First-principles data

* orthorhombic W2B3 in Imm2, No. 44: DFT (r2SCAN) colour CIELAB (L*) 78, colour CIELAB (a*) 0.00, colour CIELAB (b*) 10, colour CIELAB (C*) 10
* hexagonal PaSiB in P-6m2, No. 187: DFT (r2SCAN) colour CIELAB (L*) 74, colour CIELAB (a*) 1, colour CIELAB (b*) 0.00, colour CIELAB (C*) 1
* Ti4Mn3Ir in Pmmm: DFT (r2SCAN) colour CIELAB (L*) 77, colour CIELAB (a*) 2, colour CIELAB (b*) 0.00, colour CIELAB (C*) 2
* tetragonal HfTe in P4/nmm, No. 129: r²SCAN+rVV10 colour CIELAB (L*) 71, colour CIELAB (a*) -3, colour CIELAB (b*) 1, colour CIELAB (C*) 3